First-principles data

WCl4 in P-1
functional: r2SCAN+U+rVV10
rms displacement along one axis at 298 K (W): 0.120 Å
rms displacement along one axis at 298 K (Cl): 0.147 Å